PET-MAD-S 1.6 (machine-learned potential) run on CaIn2Sb (space group P4/mmm) finished: conventional cell volume (4 atoms) = 108.3 Å³
DFT (PBEsol) run on VAg2 (space group #63) (remark: doubtful) finished: cell volume = 191.4 Å³, number of atoms in the cell = 12
DFT (PBEsol) run on Ti8FeCoRh2 (space group #139) finished: volume of the unit cell = 341.8 Å³, number of formula units Z = 2
BEEF-vdW run on HfTi2GeC4 (space group P3m1) finished: unit-cell volume = 109.6 Å³, number of atoms in the cell = 8, volume per atom = 13.69 Å³
r²SCAN+U+rVV10 run on MnSn2O2Br2 (space group #12) finished: cell volume V (Z = 2) = 298.9 Å³
r²SCAN+D3(BJ)-ATM+SOC run on CaMgSbI (space group R-3m) finished: volume of the conventional unit cell (hexagonal axes) = 795.5 Å³, number of formula units Z = 6, volume per atom = 33.15 Å³
PET-MAD-S 1.6+D3(BJ) (machine-learned potential) run on Cd2Zn3S5 (space group R3m) finished: unit-cell volume (hexagonal axes) = 643.3 Å³, number of formula units Z = 3, volume per atom = 21.44 Å³
DFT (PBEsol) run on Sn3Si3GeC3 (space group Cm) finished: unit cell volume = 335.9 Å³, number of atoms in the cell = 20
MACE-MPA-0 (machine-learned potential) run on Ni5AgSn2 (space group Amm2) finished: unit cell volume (Z = 2) = 221.8 Å³
r²SCAN+D4 run on Li2EuGeS4 (space group #121) finished: unit-cell volume (Z = 2) = 324.2 Å³
r2SCAN meta-GGA run on La2Au3Ga (space group #25) finished: unit cell volume (6 atoms) = 143.5 Å³
PET-OMat-S (machine-learned potential) run on MnAu9Co2 (space group #123) finished: unit cell volume = 201.6 Å³, number of formula units Z = 1, volume per atom = 16.80 Å³